Formula & Symmetry & System & Method & Result & observed \\
\hline
rock-salt scandium monosulfide (ScS) & Fm$\bar{3}$m & at: L & r2SCAN, harmonic & edge wavenumber ratio ν$_{high}$/ν$_{low}$ for the first gap in the r2SCAN lattice vibration spectrum (1 in the absence of a gap) 1.53; zero-point energy (ZPE) calculated with r2SCAN 41.4 meV atom⁻¹; lattice vibrational entropy (r2SCAN, T = 298 K) 53.4 J/(mol K); ω$_{min}$(L) from r2SCAN (negative if imaginary) 64 cm^-1 & - \\
trigonal Ba$_{2}$Nb$_{3}$O$_{9}$ & P$\bar{3}$m1 & - & r2SCAN, harmonic & edge wavenumber ratio ν$_{high}$/ν$_{low}$ for the first gap in the r2SCAN lattice vibration spectrum (1 in the absence of a gap) 1; zero-point energy (ZPE) calculated with r2SCAN 59.6 meV atom⁻¹; lattice vibrational entropy (r2SCAN, T = 298 K) 288 J/(mol K) & - \\
orthorhombic MgBeSi$_{2}$N$_{4}$ & Pmn2$_{1}$ & - & r2SCAN, harmonic & edge wavenumber ratio ν$_{high}$/ν$_{low}$ for the first gap in the r2SCAN lattice vibration spectrum (1 in the absence of a gap) 1; zero-point energy (ZPE) calculated with r2SCAN 107.3 meV atom⁻¹; lattice vibrational entropy (r2SCAN, T = 298 K) 71.2 J/(mol K) & - \\
Zn2VN3 & Cmc21 & - & r2SCAN, harmonic & edge wavenumber ratio ν$_{high}$/ν$_{low}$ for the first gap in the r2SCAN lattice vibration spectrum (1 in the absence of a gap) 1.04; zero-point energy (ZPE) calculated with r2SCAN 71.8 meV atom⁻¹; lattice vibrational entropy (r2SCAN, T = 298 K) 112.2 J/(mol K) & - \\
orthorhombic LaNi$_{2}$Al$_{3}$ & Cmcm & element: Ni & r2SCAN, harmonic & edge wavenumber ratio ν$_{high}$/ν$_{low}$ for the first gap in the r2SCAN lattice vibration spectrum (1 in the absence of a gap) 1.03; zero-point energy (ZPE) calculated with r2SCAN 41.7 meV atom⁻¹; lattice vibrational entropy (r2SCAN, T = 298 K) 163.2 J/(mol K); average vibrational frequency of Ni (r2SCAN) 195 cm^-1; r²SCAN average force constant of nickel 146 N/m; square root of the one-axis MSD of nickel atoms at 0 K calculated with the r²SCAN functional 0.0408 Å & - \\
monoclinic CdAu$_{2}$SnS$_{4}$ & P2/c & - & r2SCAN, harmonic & edge wavenumber ratio ν$_{high}$/ν$_{low}$ for the first gap in the r2SCAN lattice vibration spectrum (1 in the absence of a gap) 1.2; zero-point energy (ZPE) calculated with r2SCAN 33.7 meV atom⁻¹; lattice vibrational entropy (r2SCAN, T = 298 K) 295.2 J/(mol K) & - \\
β-silicon nitride (Si3N4) & - & - & r2SCAN, harmonic & edge wavenumber ratio ν$_{high}$/ν$_{low}$ for the first gap in the r2SCAN lattice vibration spectrum (1 in the absence of a gap) 1.16; zero-point energy (ZPE) calculated with r2SCAN 116.2 meV atom⁻¹; lattice vibrational entropy (r2SCAN, T = 298 K) 60.2 J/(mol K) & Si3N4 (phase not stated): standard entropy 64.2 J/(mol K) (298.15 K) \\
cubic Si$_{28}$C$_{3}$N & I$\bar{4}$3m & element: N & r2SCAN, harmonic & edge wavenumber ratio ν$_{high}$/ν$_{low}$ for the first gap in the r2SCAN lattice vibration spectrum (1 in the absence of a gap) 1.09; zero-point energy (ZPE) calculated with r2SCAN 67.6 meV atom⁻¹; lattice vibrational entropy (r2SCAN, T = 298 K) 550 J/(mol K); average vibrational frequency of N (r2SCAN) 391 cm^-1; r²SCAN average force constant of nitrogen 133 N/m; square root of the one-axis MSD of nitrogen atoms at 0 K calculated with the r²SCAN functional 0.0586 Å & - \\
tetragonal CaCu$_{2}$O$_{4}$ & I4$_{1}$/a & - & r2SCAN, harmonic & edge wavenumber ratio ν$_{high}$/ν$_{low}$ for the first gap in the r2SCAN lattice vibration spectrum (1 in the absence of a gap) 1.13; zero-point energy (ZPE) calculated with r2SCAN 69.7 meV atom⁻¹; lattice vibrational entropy (r2SCAN, T = 298 K) 122.5 J/(mol K) & - \\
triclinic Li$_{2}$CuNi$_{7}$TiO$_{11}$ & P1 & - & harmonic phonons (r2SCAN, with PBEsol+U's Born charges) & edge wavenumber ratio ν$_{high}$/ν$_{low}$ for the first gap in the r2SCAN lattice vibration spectrum (1 in the absence of a gap) 1; zero-point energy (ZPE) calculated with r2SCAN 60.9 meV atom⁻¹; lattice vibrational entropy (r2SCAN, T = 298 K) 411 J/(mol K); harmonic vibrational heat capacity at 298 K calculated with r2SCAN 440 J/(mol K); harmonic vibrational heat capacity per unit volume at 298 K calculated with r2SCAN 3.71 MJ/(m³·K) & - \\
tetragonal Ni$_{5}$Zn$_{2}$Sn & I4/mmm & - & r2SCAN, harmonic & edge wavenumber ratio ν$_{high}$/ν$_{low}$ for the first gap in the r2SCAN lattice vibration spectrum (1 in the absence of a gap) 1; zero-point energy (ZPE) calculated with r2SCAN 32.7 meV atom⁻¹; lattice vibrational entropy (r2SCAN, T = 298 K) 250.4 J/(mol K) & - \\
tetragonal Ba$_{5}$Bi$_{2}$O$_{2}$ & P4/mmm & - & r2SCAN+rVV10, harmonic & edge wavenumber ratio ν$_{high}$/ν$_{low}$ for the first gap in the r2SCAN lattice vibration spectrum (1 in the absence of a gap) 1.07; zero-point energy (ZPE) calculated with r2SCAN 20.7 meV atom⁻¹; lattice vibrational entropy (r2SCAN, T = 298 K) 419.4 J/(mol K) & - \\
tetragonal NaCuAl$_{2}$Te$_{4}$ & I$\bar{4}$2m & element: Cu & r2SCAN+rVV10, harmonic & edge wavenumber ratio ν$_{high}$/ν$_{low}$ for the first gap in the r2SCAN lattice vibration spectrum (1 in the absence of a gap) 1.11; zero-point energy (ZPE) calculated with r2SCAN 29.1 meV atom⁻¹; lattice vibrational entropy (r2SCAN, T = 298 K) 308.8 J/(mol K); average vibrational frequency of Cu (r2SCAN) 114 cm^-1; r²SCAN average force constant of copper 57 N/m; square root of the one-axis MSD of copper atoms at 0 K calculated with the r²SCAN functional 0.0558 Å & - \\
tetragonal cadmium diarsenide (CdAs2) & I4$_{1}$22 & - & r2SCAN+rVV10, harmonic & edge wavenumber ratio ν$_{high}$/ν$_{low}$ for the first gap in the r2SCAN lattice vibration spectrum (1 in the absence of a gap) 1.04; zero-point energy (ZPE) calculated with r2SCAN 26.7 meV atom⁻¹; lattice vibrational entropy (r2SCAN, T = 298 K) 117.3 J/(mol K) & - \\
Ho2Pt2O7 & Fd-3m & element: Ho & r2SCAN, harmonic & edge wavenumber ratio ν$_{high}$/ν$_{low}$ for the first gap in the r2SCAN lattice vibration spectrum (1 in the absence of a gap) 1.03; zero-point energy (ZPE) calculated with r2SCAN 69.5 meV atom⁻¹; lattice vibrational entropy (r2SCAN, T = 298 K) 209 J/(mol K); average vibrational frequency of Ho (r2SCAN) 134 cm^-1; r²SCAN average force constant of holmium 214 N/m; square root of the one-axis MSD of holmium atoms at 0 K calculated with the r²SCAN functional 0.0301 Å & - \\
monoclinic magnesium metaborate (MgB2O4) & C2/c & - & r2SCAN, harmonic & edge wavenumber ratio ν$_{high}$/ν$_{low}$ for the first gap in the r2SCAN lattice vibration spectrum (1 in the absence of a gap) 1; zero-point energy (ZPE) calculated with r2SCAN 116.3 meV atom⁻¹; lattice vibrational entropy (r2SCAN, T = 298 K) 63.7 J/(mol K) & - \\
triclinic Li$_{18}$ZnNi$_{3}$Mn$_{4}$(CO$_{3}$)$_{8}$F$_{18}$ & P$\bar{1}$ & - & r2SCAN, harmonic & edge wavenumber ratio ν$_{high}$/ν$_{low}$ for the first gap in the r2SCAN lattice vibration spectrum (1 in the absence of a gap) 1.01; zero-point energy (ZPE) calculated with r2SCAN 85.4 meV atom⁻¹; lattice vibrational entropy (r2SCAN, T = 298 K) 1224 J/(mol K) & - \\
hexagonal ScPtAl & P$\bar{6}$2m & - & r2SCAN, harmonic & edge wavenumber ratio ν$_{high}$/ν$_{low}$ for the first gap in the r2SCAN lattice vibration spectrum (1 in the absence of a gap) 1.29; zero-point energy (ZPE) calculated with r2SCAN 33.4 meV atom⁻¹; lattice vibrational entropy (r2SCAN, T = 298 K) 98.4 J/(mol K) & - \\
tetragonal Ag$_{2}$CdGeS$_{4}$ & I$\bar{4}$ & element: Ge & r2SCAN+rVV10, harmonic & edge wavenumber ratio ν$_{high}$/ν$_{low}$ for the first gap in the r2SCAN lattice vibration spectrum (1 in the absence of a gap) 1.22; zero-point energy (ZPE) calculated with r2SCAN 34.0 meV atom⁻¹; lattice vibrational entropy (r2SCAN, T = 298 K) 296.0 J/(mol K); average vibrational frequency of Ge (r2SCAN) 206 cm^-1; r²SCAN average force constant of germanium 246 N/m; square root of the one-axis MSD of germanium atoms at 0 K calculated with the r²SCAN functional 0.0426 Å & - \\
orthorhombic Ti$_{3}$W$_{2}$Re$_{3}$ & Immm & - & r2SCAN, harmonic & edge wavenumber ratio ν$_{high}$/ν$_{low}$ for the first gap in the r2SCAN lattice vibration spectrum (1 in the absence of a gap) 1; zero-point energy (ZPE) calculated with r2SCAN 37.2 meV atom⁻¹; lattice vibrational entropy (r2SCAN, T = 298 K) 229.6 J/(mol K) & - \\
rhombohedral CuAl$_{3}$O$_{6}$ & R$\bar{3}$ & - & harmonic phonons (r2SCAN, with PBEsol+U's Born charges) & edge wavenumber ratio ν$_{high}$/ν$_{low}$ for the first gap in the r2SCAN lattice vibration spectrum (1 in the absence of a gap) 1.01; zero-point energy (ZPE) calculated with r2SCAN 86.5 meV atom⁻¹; lattice vibrational entropy (r2SCAN, T = 298 K) 117 J/(mol K); harmonic vibrational heat capacity at 298 K calculated with r2SCAN 166 J/(mol K) & - \\
monoclinic Mg$_{2}$NbN$_{3}$ & P2$_{1}$/c & - & r2SCAN, harmonic & edge wavenumber ratio ν$_{high}$/ν$_{low}$ for the first gap in the r2SCAN lattice vibration spectrum (1 in the absence of a gap) 1; zero-point energy (ZPE) calculated with r2SCAN 73.8 meV atom⁻¹; lattice vibrational entropy (r2SCAN, T = 298 K) 93.0 J/(mol K) & - \\
Ge2Te3 & C2/m & - & r2SCAN+rVV10, harmonic & edge wavenumber ratio ν$_{high}$/ν$_{low}$ for the first gap in the r2SCAN lattice vibration spectrum (1 in the absence of a gap) 1.05; zero-point energy (ZPE) calculated with r2SCAN 23.8 meV atom⁻¹; lattice vibrational entropy (r2SCAN, T = 298 K) 224.5 J/(mol K) & - \\
monoclinic Ca$_{3}$AlN$_{3}$ & P2$_{1}$/c & - & r2SCAN, harmonic & edge wavenumber ratio ν$_{high}$/ν$_{low}$ for the first gap in the r2SCAN lattice vibration spectrum (1 in the absence of a gap) 1.04; zero-point energy (ZPE) calculated with r2SCAN 63.1 meV atom⁻¹; lattice vibrational entropy (r2SCAN, T = 298 K) 136.5 J/(mol K) & - \\